Computed values

According to r²SCAN+U+rVV10, FeTa2F12 (space group P-1) has a mean on site force constant (Fe) of 189 N/m, a mean on site force constant (Ta) of 748 N/m and a mean on site force constant (F) of 167 N/m.

At the r2SCAN meta-GGA level, full-Heusler Fe2TiGe shows a mean on site force constant (Fe) of 226 N/m, a mean on site force constant (Ti) of 233 N/m and a mean on site force constant (Ge) of 205 N/m.

According to r2SCAN meta-GGA, Cu2In2O5 (space group Pna2_1) has a mean on site force constant (Cu) of 224 N/m, a mean on site force constant (In) of 247 N/m and a mean on site force constant (O) of 189 N/m.

At the r²SCAN+rVV10 level, rhombohedral boron nitride shows a mean on site force constant (B) of 633 N/m and a mean on site force constant (N) of 656 N/m.

According to r²SCAN+U, La2Ni2O5 (space group C2/c) has a mean on site force constant (La) of 170 N/m, a mean on site force constant (Ni) of 288 N/m and a mean on site force constant (O) of 169 N/m.

According to r2SCAN meta-GGA, Ba2Zn7F18 (space group P-1) has a mean on site force constant (Ba) of 79 N/m, a mean on site force constant (Zn) of 185 N/m and a mean on site force constant (F) of 102 N/m.

At the r2SCAN meta-GGA level, BaCrS2 (space group P4/nmm) shows a mean on site force constant (Ba) of 53 N/m, a mean on site force constant (Cr) of 131 N/m and a mean on site force constant (S) of 95 N/m.

According to r2SCAN meta-GGA, PrCo(CN)6 (space group P6_3/mmc) has a mean on site force constant (Pr) of 224 N/m, a mean on site force constant (Co) of 614 N/m, a mean on site force constant (C) of 757 N/m and a mean on site force constant (N) of 659 N/m.

According to r2SCAN meta-GGA, Mg7Si2O8(OH)6 phase A has a mean on site force constant (Mg) of 183 N/m, a mean on site force constant (H) of 272 N/m, a mean on site force constant (Si) of 727 N/m and a mean on site force constant (O) of 333 N/m.

At the r2SCAN meta-GGA level, Heusler Co2FeGe shows a mean on site force constant (Co) of 169 N/m, a mean on site force constant (Fe) of 170 N/m and a mean on site force constant (Ge) of 170 N/m.

According to r2SCAN meta-GGA, BaPtGe (space group P2_13) has a mean on site force constant (Ba) of 57 N/m, a mean on site force constant (Pt) of 144 N/m and a mean on site force constant (Ge) of 148 N/m.

According to r2SCAN meta-GGA, Cu2Cr3GeS8 (space group R-3m) has a mean on site force constant (Cu) of 87 N/m, a mean on site force constant (Cr) of 182 N/m, a mean on site force constant (Ge) of 126 N/m and a mean on site force constant (S) of 152 N/m.

According to r2SCAN meta-GGA, Sr2Cu(AsO4)2 (space group C2/m) has a mean on site force constant (Sr) of 99 N/m, a mean on site force constant (Cu) of 233 N/m, a mean on site force constant (As) of 807 N/m and a mean on site force constant (O) of 255 N/m.

At the r²SCAN+rVV10 level, InSiS3 (space group P-31m) shows a mean on site force constant (In) of 113 N/m, a mean on site force constant (Si) of 311 N/m and a mean on site force constant (S) of 144 N/m.

At the r2SCAN meta-GGA level, silver indium tungstate (space group C2/c) shows a mean on site force constant (Ag) of 74 N/m, a mean on site force constant (In) of 233 N/m, a mean on site force constant (W) of 740 N/m and a mean on site force constant (O) of 252 N/m.

According to r²SCAN+U, cobalt antimonate (space group P-31m) has a mean on site force constant (Co) of 111 N/m, a mean on site force constant (Sb) of 601 N/m and a mean on site force constant (O) of 243 N/m.